Calculated properties

When FeIrRhGe [F4̄3m, #216] is calculated with MS-PBEl (remark: another spin order may be lower), the magnetic moment per formula unit is 3.53 μB.
When CsCl-type yttrium monoantimonide is calculated with r²SCAN, the net moment per formula unit is 0.00 μB.